DFT results

[PBEsol] Rb2Na4Ag2S3O (space group Pm) (remark: doubtful: it relaxed to a cell whose proportions differ from the given one's by over 8%): cell volume V = 318.7 Å³, number of atoms in the cell = 12
[r2SCAN] Co4PtCu (space group P-6): unit cell volume (6 atoms) = 70.50 Å³, volume per atom = 11.75 Å³
[r²SCAN+rVV10] YSb3Se6 (space group P2_1/m): volume of the conventional unit cell (Z = 2) = 554.8 Å³
[SevenNet-l3i5 (machine-learned potential)] Ca4AsPF2 (space group Pmm2): cell volume = 180.4 Å³, number of formula units Z = 1